According to r2SCAN, W2B on ZnO(10-10) has an interfacial energy σ of 1.98 J m⁻².
At the r2SCAN level, CrRu$_{6}$Al$_{5}$ (Cmmm) shows a total magnetic moment per atom of 0.0 Bohr magnetons per atom.
At the rev-vdW-DF2 level, ordered Cd$_{0.25}$Zn$_{0.25}$Hg$_{0.5}$S$_{0.25}$Te$_{0.75}$ (Amm2) (-2.4% biaxial strain in the (001) plane) (remark: without LO-TO splitting) shows a highest phonon wavenumber at q = 0 (without LO–TO splitting) of 228 cm-1.
At the HSE06 + spin-orbit coupling level, electron carriers in hexagonal InGaO$_{3}$ shows a Seebeck coefficient α for a doping density of 1e+18/cm³ at 900 K of -455 μV/K, a Seebeck coefficient α for a doping density of 1e+19/cm³ at 900 K of -261 μV/K and a Seebeck coefficient α for a doping density of 1e+20/cm³ at 900 K of -102 μV/K.